First-principles data

monoclinic ZrSi$_2$O$_6$ [C2/c, monoclinic], Ni$_\text{i}$ | the study of a defect (r2SCAN, against HSE06's band edges) | defect formation energy (DFE) with E$_F$ at the center of the band gap, under defect-favoring growth conditions: 1.77 eV | midgap interstitial formation energy E$_{form}$ relative to the elemental phase: 1.77 eV